At the DFT-PBEsol level, Sr2AlTaO6 in P4/mmm, No. 123 shows a unit cell volume of 120.1 Å³ and a number of formula units Z of 1. According to vdW-DF3-opt2, Rh2PtCu2Al3 in Cmm2, No. 35 has a unit cell volume of 216.6 Å³ and a number of atoms in the cell of 16. At the DFT (LDA) level, Ru2GeZn in P4/mmm shows a unit cell volume of 52.31 Å³, a number of formula units Z of 1 and a volume per atom of 13.08 Å³. According to r2SCAN+rVV10, La5ON4 in I4/m has a unit cell volume of 362.6 Å³ and a number of formula units Z of 2. At the r2SCAN+rVV10 level, GaVO4 in I-4, No. 82 shows a unit cell volume of 215.9 Å³ and a number of atoms in the cell of 12. According to DFT (r2SCAN), Sr2LaPtO6 in P21/c, No. 14 has a unit cell volume of 296.0 Å³ and a number of formula units Z of 2. According to DFT (r2SCAN), Co4IrPt4 in C2/m, No. 12 has a unit cell volume of 243.9 Å³ and a number of atoms in the cell of 18. According to DFT-PBEsol, SrCaPd2In in Cc, No. 9 has a unit cell volume (Z = 4) of 473.2 Å³. According to r2SCAN+U, YFeSc2O6 in P-1, No. 2 has a unit cell volume (Z = 4) of 488.0 Å³. At the optB88-vdW level, Cu4Sn in I4/m, No. 87 shows a unit cell volume of 139.9 Å³, a number of formula units Z of 2 and a volume per atom of 13.99 Å³. According to hybrid DFT (HSE06), La4PTe3 in Cmmm has a unit cell volume (Z = 2) of 515.2 Å³. At the DFT (r2SCAN) level, W2ReB2C2 in P63mc, No. 186 shows a unit cell volume (14 atoms) of 137.9 Å³.